DFT results

LiCo₂Ge (Fm-3m) by r2SCAN meta-GGA -> E above hull 95 meV/atom, cohesive energy (E_coh) 3.80 eV per atom, density of states at the Fermi level 0.33 per eV per atom, Sommerfeld parameter γ from the bare DOS at EF 3.16 mJ/(mol K²), density ρ 7.61 g/cm^3
Nb₃NiRu₂ (Cmmm) by r2SCAN meta-GGA -> E above hull 83 meV/atom, cohesive energy (E_coh) 6.30 eV per atom, density of states at the Fermi level 0.50 per eV per atom, Sommerfeld parameter γ from the bare DOS at EF 7.08 mJ/(mol K²), density ρ 9.76 g/cm^3
ordered W₀.₅Mo₀.₅O₂ (Cmmm) by harmonic phonons (r²SCAN+U, with PBEsol+U's Born charges) -> first phononic bandgap edge ratio f_upper/f_lower from r2SCAN+U (1 when there is no gap) 1, E_ZPE (r²SCAN+U) 71.2 meV/atom, vibrational entropy at 298 K (r2SCAN+U) 52.5 J/(mol K), harmonic lattice specific heat at T = 298 K at the r²SCAN+U level 55.5 J/(mol K)
CoVO₄ (C2/m) by r²SCAN+U -> entropy of lattice vibrations at 50 K 2.4 J/(mol K), entropy of lattice vibrations at 100 K 13.2 J/(mol K), entropy of lattice vibrations at 200 K 48.0 J/(mol K), entropy of lattice vibrations at 298 K 83.4 J/(mol K), entropy of lattice vibrations at 600 K 167.4 J/(mol K), entropy of lattice vibrations at 1000 K 238.2 J/(mol K)